{"formula": "Ba5RaAs3I3", "sg": "Cm, no. 8", "xc": "DFT-r2SCAN", "unit cell volume (Z = 2) [Å³]": 1030, "volume per atom [Å³]": 42.91}